Simulation summary

PBEsol run on Sc2SbTe in P4/mmm finished: DOS near EF (about ±0.2 eV) = 0.479 states/eV per atom, mean carrier speed at the Fermi energy = 5.502 10⁵ m/s, modulus of rigidity (Hill average) = 39.36 GPa, Young's modulus E in the Hill approximation = 99.91 GPa, direction-averaged ωp = 4.155 eV, ħω_p,ab = 4.115 eV
r2SCAN run on Mg₂HfO₄ (magnesium hafnium oxide) in C2/m, No. 12 finished: √⟨u²⟩ per Cartesian component for Mg at 0 K = 0.049 angstrom, √⟨u²⟩ per Cartesian component for Hf at 0 K = 0.029 angstrom, √⟨u²⟩ per Cartesian component for O at 0 K = 0.054 angstrom
r²SCAN+rVV10 run on In₇GaP₈ (indium gallium phosphide) in F4̄3m, No. 216 finished: highest phonon frequency ω_max = 357 cm^-1, frequency of the highest longitudinal optical (LO) mode at the Γ point = 350 cm^-1, phonon band centre = 212 cm^-1, Debye temperature θD from the average phonon frequency = 407 K, max. phononic bandgap width = 107 cm^-1, vibrational energy at 0 K = 39.4 meV atom⁻¹
r2SCAN run on intermetallic K₃CuSn₄ in Pmmn, No. 59 finished: Vzz(Cu) = -6.78 ×10²¹ V/m², copper electric field gradient (EFG) asymmetry parameter = 0.21, Cu quadrupolar coupling magnitude = 36.0 MHz, maximum copper nuclear quadrupole resonance (NQR) frequency = 18.2 MHz
r2SCAN run on CsH₃FPO₄ in Pbca, No. 61 finished: calculated bandgap = 6.4 eV
r2SCAN run on Fe₂YSiP in I4mm, No. 107 finished: Vzz(P) = 3.93 ×10²¹ V/m², phosphorus electric field gradient (EFG) asymmetry parameter = 0.28
AFQMC run on BaCaTe₂ (barium calcium telluride) in R3m, No. 160 finished: cohesive energy Ec = 4.037 eV per atom
r²SCAN+U run on Ca₄Mn₃AlO₁₀ (calcium manganese aluminum oxide) in Pm, No. 6 finished: distance to the convex hull = 68 meV atom⁻¹, D_calc = 3.93 g/cm3
r2SCAN run on Sr2AgSi2 in C2/m finished: wavelength of the reflectance dip = 580 nm, reflectance at the dip = 36 %
r²SCAN+rVV10 with HSE06 band edges run on Rb₃Tl₂I₅ (rubidium thallium iodide) in C2/m, No. 12, I-site O, 2c position, (x, y, z) = (0, 0, 0.5), growth chemical potentials minimizing the defect's E_form finished: midgap formation energy = 1.08 eV
r2SCAN run on BaPt₄Ge (barium platinum germanide) in C2/m, No. 12 finished: unscreened Drude plasma energy = 2.29 eV, lowest unscreened intraband plasma energy over electric-field directions = 1.38 eV, energy of the lowest-lying plasmon = 12.20 eV, −Re(ε)/Im(ε) at a wavelength of 633 nm = 0.03, fraction of incident sunlight absorbed by an opaque specimen = 42 %, T_vis of a 10 nm film = 24 %
r2SCAN run on Ba₂MgAl₃Ge₄ (barium magnesium aluminum germanide) in P4̄m2, No. 115 finished: reflectivity (450 nm) = 54 %, reflectivity (550 nm) = 50 %, reflectivity (633 nm) = 45 %, reflectivity (650 nm) = 45 %
r2SCAN run on Fe2Pd5 in C2/c finished: modulus of rigidity = 50.5 GPa, Young's modulus (Y) = 138 GPa, Poisson's ratio (μ) = 0.37, D_calc = 10.6 g/cm3, B = 174 GPa, universal anisotropic index = 0.71
r²SCAN+rVV10 run on Cs₃NbSe₄ (cesium niobium selenide) in Pnma, No. 62 finished: √⟨u²⟩ per Cartesian component for Cs at 298 K = 0.184 angstrom, √⟨u²⟩ per Cartesian component for Nb at 298 K = 0.138 angstrom, √⟨u²⟩ per Cartesian component for Se at 298 K = 0.174 angstrom
r²SCAN with spin–orbit coupling run on Ga2TeS4 in I4/m, holes finished: peak thermoelectric power factor per relaxation time at 300 K for a thermopower magnitude of 100 μV/K or more = 8.1 ×10¹⁰ W/(m K² s)
r²SCAN+rVV10 with HSE06 band edges run on Pr₂O₂Se (0001)/GaAs (111)B heterointerface (remark: 4f levels left out) finished: valence band step from GaAs to Pr₂O₂Se = -0.833 eV, conduction band step from GaAs to Pr₂O₂Se = 0.863 eV
r2SCAN run on La2Ir4CuGe3 in P-4m2 finished: n(La 5d) per atom summed over filled states = 2.1, occupied La 5d band center relative to the Fermi level = -3.01 eV, n(La 4f) per atom summed over filled states = 0.2, occupied La 4f band center relative to the Fermi level = -2.09 eV, n(Ir 5d) per atom summed over filled states = 8.1, occupied Ir 5d band center relative to the Fermi level = -2.92 eV
r2SCAN run on kappa-phase Mo₄Hf₉Si finished: Vzz(Si) = -2.07 ×10²¹ V/m², silicon electric field gradient (EFG) asymmetry parameter = 0.00
r2SCAN run on V3Si0.25Ga0.75 in Pm-3n, random alloy finished: mixing energy = 7.6 meV atom⁻¹, symmetric Margules parameter W = 0.162 eV per shared site, net spin magnetization = 0.00 μ_B/atom, D_calc = 6.52 g/cm3, V/V_Vegard − 1 = -1.0 %
r²SCAN with spin–orbit coupling run on Rb₂B₁₂H₁₂ in Fm3̄, No. 202, holes (remark: The holes are so heavy that they may hop rather than move in bands, which the calculation assumes) finished: thermoelectric power (TEP) at 900 K with doping of 1e+18 per cubic centimetre = 985 uV/K, thermoelectric power (TEP) at 900 K with doping of 1e+19 per cubic centimetre = 786 uV/K, thermoelectric power (TEP) at 900 K with doping of 1e+20 per cubic centimetre = 588 uV/K, thermoelectric power (TEP) at 900 K with doping of 1e+21 per cubic centimetre = 389 uV/K
r²SCAN with spin–orbit coupling run on C₇H₇N₃OS in P1̄, No. 2 finished: energy separation of the spin-split valence bands = 0.00 meV, coefficient α of the SOC-induced valence-band spin splitting = 0.00 eV Å, spin-splitting energy ΔE (CB) = 0.00 meV, coefficient α of the linear-in-k spin splitting in the conduction band = 0.00 eV Å
PBEsol run on intermetallic Lu₂MnCo₂ in Immm, No. 71, with the lattice vectors of Y₂MnCo₂ finished: magnetic moment = 0.6 μ_B/atom
r²SCAN+rVV10 run on Sc6SnSb5 in C2/m finished: modulus of rigidity = 34.1 GPa, Young's modulus (Y) = 88.2 GPa, Poisson's ratio (μ) = 0.29, D_calc = 5.48 g/cm3, B = 71.4 GPa, universal anisotropic index = 2.1
r²SCAN+rVV10 with HSE06 band edges run on SrTeSe₂ in Pm, No. 6, Se-site O, multiplicity 2, Wyckoff letter c, fractional position -0.01, 0.25, 0.65 (remark: further charges may be stable) finished: ε(0/-2) − Ev = 0.74 eV, Ec − ε(0/-2) = 0.20 eV
HSE06 run on BaCu2HfSe4 in I222, (100) surface, 12.6 Å film finished: valence band maximum below the vacuum level = 5.9 eV
r2SCAN run on intermetallic TaNbNiPt in P4mm, No. 99 finished: unscreened Drude plasma energy = 4.75 eV, lowest unscreened intraband plasma energy over electric-field directions = 3.88 eV, energy of the lowest-lying plasmon = 15.98 eV, fraction of incident sunlight absorbed by an opaque specimen = 41 %, T_vis of a 10 nm film = 15 %, width of the hyperbolic frequency range = 0.00 eV
r²SCAN+rVV10 run on tetragonal GeO₂ (110) grown on Ba₂In₂O₅ (100) finished: d_min (film–substrate) = 1.79 angstrom
r2SCAN run on intermetallic Rh₅Pt₃ in P4/mmm, No. 123 finished: reflectivity (450 nm) = 76 %, reflectivity (550 nm) = 81 %, reflectivity (633 nm) = 80 %, reflectivity (650 nm) = 80 %
r2SCAN run on CaAgO₂ (calcium silver oxide) in Cmmm, No. 65 finished: ρλ product along the least favorable axis = 54.8 ×10⁻¹⁶ Ω m²
PET-OMAD-S (machine-learned potential) run on Ga₃N₂As in P3m1, No. 156 finished: lowest zone-centre optic mode frequency (negative when imaginary) = 71.48 cm^-1
r²SCAN with HSE06 band edges run on SrAgP (strontium silver phosphide) in P6₃/mmc, No. 194, Ag-site Fe, at the chemical potential limit most favorable to the defect finished: E_form at the VBM (q = +1) = 0.64 eV, E_form at the VBM (q = 0) = 0.76 eV, E_form at the VBM (q = -1) = 1.71 eV
r2SCAN run on La₂Au₃Ga₄Ge (lanthanum gold gallium germanide) in P4̄m2, No. 115 finished: La 5d partial density of states at the Fermi level per eV per La atom = 0.63, La 4f partial density of states at the Fermi level per eV per La atom = 0.095, Au 5d partial density of states at the Fermi level per eV per Au atom = 0.079, Ga 4s partial density of states at the Fermi level per eV per Ga atom = 0.044, Ga 4p partial density of states at the Fermi level per eV per Ga atom = 0.30, Ge 4s partial density of states at the Fermi level per eV per Ge atom = 0.069